DFT results

Q: What does HSE give for triclinic Zr₈OsRu (space group P1̄, #2)?
A: The volume of the unit cell is 207.4 Å³ and the number of atoms in the cell is 10.

Q: What does GGA-PBE give for α-Ta₂C (space group P3̄m1, #164)?
A: The volume of the unit cell (3 atoms) is 41.88 Å³ and the volume per atom is 13.96 Å³.

Q: What does r²SCAN give for Cr2Mn3Ga (space group P-3m1)?
A: The volume of the unit cell is 86.10 Å³ and the number of atoms in the cell is 6.

Q: What does GGA-PBEsol give for monoclinic PdNiSi₂ (space group P2₁, #4)?
A: The volume of the unit cell is 101.1 Å³ and the number of formula units Z is 2.

Q: What does r²SCAN give for cubic Zn₄B₆O₁₂Se (space group I4̄3m, #217)?
A: The volume of the unit cell is 452.6 Å³ and the number of atoms in the cell is 46.

Task: estimate the r²SCAN result for TaNb2Ni9 (space group I4/mmm).
Answer: volume of the unit cell (24 atoms) 289.0 Å³ and volume per atom 12.04 Å³

Task: estimate the r²SCAN+D4 result for rhombohedral Li₄F₃ (space group R3̄m, #166).
Answer: volume of the unit cell (hexagonal axes) 199.7 Å³ and number of atoms in the cell 21

Task: estimate the r²SCAN+D3(BJ) result for orthorhombic CdSn₂ZnO₄ (space group Imm2, #44).
Answer: volume of the unit cell 263.0 Å³, number of formula units Z 2 and volume per atom 16.44 Å³

Task: estimate the HSE result for tetragonal NbPd (space group P4/nmm, #129).
Answer: volume of the unit cell 65.57 Å³ and number of formula units Z 2

Q: What does SevenNet-0 (machine-learned potential) give for WGe2 (space group P6222)?
A: The volume of the unit cell is 138.4 Å³, the number of atoms in the cell is 9 and the volume per atom is 15.38 Å³.

Task: estimate the GGA-PBEsol result for Zr2N (space group P42/mnm).
Answer: volume of the unit cell (Z = 2) 93.97 Å³

Q: What does rev-vdW-DF2 give for orthorhombic AgTlTeO₃ (space group Iba2, #45)?
A: The volume of the unit cell is 851.4 Å³ and the number of formula units Z is 8.

Task: estimate the r²SCAN result for Bi12O16F5 (space group P-1).
Answer: volume of the unit cell 1049 Å³ and number of formula units Z 2

Q: What does r²SCAN+rVV10 give for monoclinic La₂YRhO₆ (space group Pc, #7)?
A: The volume of the unit cell (40 atoms) is 547.6 Å³.

Task: estimate the GGA-PBEsol result for trigonal ordered In₀.₂₅Ga₀.₅Al₀.₂₅P (space group P3m1, #156).
Answer: volume of the unit cell (8 atoms) 171.6 Å³ and volume per atom 21.45 Å³

Q: What does MACE-MPA-0 (machine-learned potential) give for tetragonal Hf₂Ag (space group I4/mmm, #139)?
A: The volume of the unit cell is 123.4 Å³ and the number of atoms in the cell is 6.

Task: estimate the rVV10 result for monoclinic ordered GeSb₂Se₀.₅Te₃.₅ (space group Cm, #8).
Answer: volume of the unit cell (28 atoms) 898.7 Å³

Task: estimate the r²SCAN result for monoclinic NiPtZn (space group C2/m, #12).
Answer: volume of the unit cell 156.5 Å³ and number of atoms in the cell 12

Task: estimate the r²SCAN result for orthorhombic CdSi (space group Cmcm, #63).
Answer: volume of the unit cell 179.2 Å³ and number of atoms in the cell 8

Q: What does PET-OMat-S (machine-learned potential) give for tetragonal Fe₂WCSn (space group P4/mmm, #123)?
A: The volume of the unit cell (5 atoms) is 65.54 Å³.

Q: What does GGA-PBEsol give for orthorhombic Cs₂HgSe₂ (space group Pbam, #55)?
A: The volume of the unit cell (10 atoms) is 397.3 Å³ and the volume per atom is 39.73 Å³.

Task: estimate the GGA-PBEsol result for wurtzite HgS (space group P6₃mc, #186).
Answer: volume of the unit cell (4 atoms) 101.5 Å³ and volume per atom 25.37 Å³

Q: What does r²SCAN give for hexagonal Cu₇Si (space group P6̄m2, #187)?
A: The volume of the unit cell (8 atoms) is 91.92 Å³ and the volume per atom is 11.49 Å³.

Task: estimate the HSE06+D3 result for Y3AlS6 (space group Cmc21).
Answer: volume of the unit cell (Z = 4) 871.2 Å³